First-principles data

Formula  Space group  Theory  Unit cell volume [Å³]  Number of formula units Z  Volume per atom [Å³]
WCo  P4/mmm  GGA-PBEsol  25.45  1  12.72